DFT results

Within PET-OMat-S (machine-learned potential), ordered Si₀.₁₈₇₅Ge₀.₈₁₂₅ (P3m1, no. 156) is found to have a volume of the conventional unit cell of 370.2 Å³ and a number of atoms in the cell of 16.

Within PET-OMat-S (machine-learned potential), AgAuCo₂In₈ (P422, no. 89) is found to have a volume of the unit cell (12 atoms) of 250.0 Å³.

VO (I4/mmm) was studied in MACE-MPA-0 (machine-learned potential), where its unit cell volume (Z = 2) equals 44.15 Å³.

Within r2SCAN, Ba₂F₆HfO (Cmcm, no. 63) is found to have a unit-cell volume of 609.6 Å³ and a number of formula units Z of 4.

Br₄Cu₂LiRb (I222, no. 23) was studied in r2SCAN, where its cell volume V equals 473.8 Å³ and its number of formula units Z equals 2.

GaMn₂V (I4/mmm, no. 139) was studied in SevenNet-0 (machine-learned potential), where its unit cell volume (8 atoms) equals 98.77 Å³ and its volume per atom equals 12.35 Å³.

Within r2SCAN, Ba₅O₆Y (C2/m, no. 12) is found to have a unit cell volume (24 atoms) of 469.7 Å³.

MoN (I4/mmm, no. 139) was studied in rev-vdW-DF2, where its unit cell volume (Z = 4) equals 92.47 Å³ and its volume per atom equals 11.56 Å³.